Calculated properties

RaAu (space group Fm-3m) was studied in r2SCAN meta-GGA, where its volume of the conventional unit cell (8 atoms) equals 317.3 Å³.
Within PET-OMAD-S (machine-learned potential), vacancy-ordered double perovskite Rb2SnCl6 is found to have a cell volume (Z = 4) of 1029 Å³ and a volume per atom of 28.58 Å³.
Within PET-MAD-S 1.6+D3(BJ) (machine-learned potential), K2RbSc3Te6 (space group Cm) is found to have a unit cell volume of 779.3 Å³ and a number of atoms in the cell of 24.
Within r2SCAN meta-GGA, Mg3PdAl3Sn2 (space group P-62m) is found to have a volume of the conventional unit cell of 179.6 Å³, a number of atoms in the cell of 9 and a volume per atom of 19.96 Å³.
Within r2SCAN meta-GGA, KCu3NiO6 (space group R-3m) is found to have a unit cell volume (hexagonal axes, 33 atoms) of 523.7 Å³.
Cs3(SeO4)F (space group P-43m) was studied in r2SCAN+rVV10, where its unit cell volume equals 215.2 Å³, its number of formula units Z equals 1 and its volume per atom equals 23.91 Å³.
La2ZnCd (space group Pmm2) was studied in HSE06 hybrid DFT, where its cell volume V equals 115.9 Å³ and its number of formula units Z equals 1.
Pb2CGe (space group P3m1) was studied in rev-vdW-DF2, where its volume of the conventional unit cell equals 289.9 Å³ and its number of atoms in the cell equals 12.
berndtite (SnS2) (space group P-3m1) was studied in DFT-LDA, where its unit cell volume (3 atoms) equals 64.81 Å³.
Within EAM (force field), MoPt3 (space group R-3m) is found to have a unit cell volume (hexagonal axes, Z = 3) of 182.2 Å³ and a volume per atom of 15.19 Å³.
Within r2SCAN meta-GGA, Pd3Sn4 (space group C2/m) is found to have a cell volume (14 atoms) of 296.8 Å³.
α-PbO (space group P4/nmm) was studied in rev-vdW-DF2, where its cell volume V (Z = 2) equals 81.93 Å³.
Within r2SCAN meta-GGA, sillimanite (Al2SiO5) (space group Pnma) is found to have a unit cell volume (32 atoms) of 331.5 Å³.
Within r2SCAN meta-GGA, beta-Ta2N is found to have a unit cell volume (Z = 3) of 119.5 Å³ and a volume per atom of 13.28 Å³.
BaSi2 (space group P6/mmm) was studied in PET-OMAD-S (machine-learned potential), where its volume of the conventional unit cell equals 73.23 Å³, its number of atoms in the cell equals 3 and its volume per atom equals 24.41 Å³.
ZrRuSe (space group F-43m) was studied in GGA-PBEsol, where its unit-cell volume equals 219.8 Å³ and its number of formula units Z equals 4.
ZnAl2SnN4 (space group I-4) was studied in GGA-PBEsol, where its unit cell volume equals 188.9 Å³, its number of formula units Z equals 2 and its volume per atom equals 11.81 Å³.
In4C2SSe (space group I-4) was studied in PET-OMAD-S (machine-learned potential), where its unit-cell volume equals 338.5 Å³, its number of formula units Z equals 2 and its volume per atom equals 21.15 Å³.
Within MS2, ThCo2H2 (space group P6/mmm) is found to have a cell volume (5 atoms) of 54.15 Å³.
Within r2SCAN meta-GGA, Sr4FeIrO8 (space group Cmmm) is found to have a unit cell volume (Z = 2) of 385.8 Å³ and a volume per atom of 13.78 Å³.
Within r2SCAN meta-GGA, Ag3(SO4)4 (space group I-42d) is found to have a unit cell volume of 1159 Å³ and a number of formula units Z of 4.
Ag2CdGeS4 (space group Pmn2_1) was studied in DFT-LDA, where its unit cell volume equals 349.0 Å³ and its number of atoms in the cell equals 16.
Fe6ZrGe4 (space group R-3m) was studied in r2SCAN+rVV10 (remark: not the ground state), where its cell volume (hexagonal axes, 33 atoms) equals 449.9 Å³.
Within MACE-MPA-0 (machine-learned potential), Ta3Al5 (space group Fmm2) is found to have a cell volume V (32 atoms) of 529.7 Å³.
Within GGA-PBE, K3RbSeTe4 (space group Imm2) is found to have a cell volume V (36 atoms) of 1563 Å³ and a volume per atom of 43.41 Å³.
Within MACE-MPA-0 (machine-learned potential), ZrIrCuIn (space group F-43m) is found to have a unit-cell volume of 276.8 Å³, a number of formula units Z of 4 and a volume per atom of 17.30 Å³.
Y4Ag2AuGa (space group R-3m) was studied in r2SCAN meta-GGA, where its unit cell volume (hexagonal axes, Z = 3) equals 560.9 Å³.
NaTi2BiO6 (space group R3) was studied in TM, where its unit cell volume (hexagonal axes) equals 352.1 Å³ and its number of formula units Z equals 3.
Within GGA-PBEsol, ScKTe2 (space group P-3m1) is found to have a conventional cell volume (Z = 1) of 126.7 Å³.
La2NOCl (space group P3m1) was studied in GGA-PBEsol, where its unit cell volume equals 101.5 Å³, its number of formula units Z equals 1 and its volume per atom equals 20.29 Å³.
KAgS (space group Fddd) was studied in r2SCAN+rVV10, where its unit-cell volume equals 1344 Å³ and its number of formula units Z equals 16.
LiTaTeO6 (space group Imma) was studied in r2SCAN+D3(BJ)-ATM, where its unit cell volume equals 531.8 Å³ and its number of atoms in the cell equals 36.